Computed values

| Compound | Space group | Functional | Result |
|---|---|---|---|
| RuWO5 | Amm2 | DFT (r2SCAN) | conventional cell volume 179.8 Å³; number of atoms in the cell 14 |
| Cu3Ru3Sc2C2 | P-4m2 | DFT (PBE) | conventional cell volume (10 atoms) 131.6 Å³ |
| Ta3WCN2 | Imm2 | DFT (PBEsol) | conventional cell volume 161.9 Å³; number of atoms in the cell 14 |
| YSr2SbO6 | R-3 | SevenNet-l3i5+D3(BJ) (machine-learned potential) | conventional cell volume (hexagonal axes, Z = 3) 428.0 Å³; volume per atom 14.27 Å³ |
| SrPt2SnSi | P4/nmm | DFT (r2SCAN) | conventional cell volume (Z = 2) 204.5 Å³; volume per atom 20.45 Å³ |
| CuPd2Pt | Cmmm | DFT-LDA | conventional cell volume (8 atoms) 109.2 Å³; volume per atom 13.66 Å³ |
| Mn4YLa | F-43m | DFT (r2SCAN) | conventional cell volume (24 atoms) 514.3 Å³; volume per atom 21.43 Å³ |
| MnP-type vanadium monoarsenide | - | DFT (PBEsol) | conventional cell volume (8 atoms) 118.0 Å³; volume per atom 14.75 Å³ |